formula	method	interface energy E_int [J/m²]
TiZn3 on β-Ga2O3(100)	r2SCAN meta-GGA	-1.89
AlGaN₂(10-10) contacted by VZn₃	r2SCAN meta-GGA	1.57